Simulation summary

Within r2SCAN+rVV10, C4H7N3O6 (space group No. 14) is found to have an average C Bader charge of 0.76 e, an average H Bader charge of 0.22 e, an average O Bader charge of -0.71 e and an average N Bader charge of -0.11 e.
Ba2YWO6 (space group No. 12) was studied in r2SCAN+U, where its average Ba Bader charge equals 1.58 e, its average Y Bader charge equals 2.20 e, its average W Bader charge equals 2.87 e and its average O Bader charge equals -1.37 e.